Simulation summary

1. P₄W (C2/c, monoclinic): DFT (PBEsol) unit-cell volume 319.8 Å³, number of formula units Z 4, volume per atom 15.99 Å³
2. ordered K₀.₅Na₀.₂₅Li₀.₂₅CuSe (C2/m, monoclinic): DFT (r2SCAN) unit-cell volume 506.3 Å³, number of atoms in the cell 24
3. OSSr₂ (R3̄m, rhombohedral): LAK unit-cell volume (hexagonal axes, Z = 3) 269.9 Å³
4. NbPd₃ (P6₃/mmc, hexagonal): DFT (r2SCAN) unit-cell volume (Z = 2) 122.4 Å³
5. Al₄Cr (Im3̄m, cubic): MACE-MPA-0 (machine-learned potential) unit-cell volume (Z = 2) 182.4 Å³
6. rhombohedral graphite (carbon): vdW-DF3-opt1 unit-cell volume (hexagonal axes, 6 atoms) 51.65 Å³, volume per atom 8.609 Å³
7. B₄C₂O₁₂Sb₂ (P1̄, triclinic): r2SCAN+rVV10 unit-cell volume (20 atoms) 235.6 Å³
8. Al₂Cr₃MoV₆ (I4mm, tetragonal): hybrid DFT (HSE06) unit-cell volume 313.6 Å³, number of atoms in the cell 24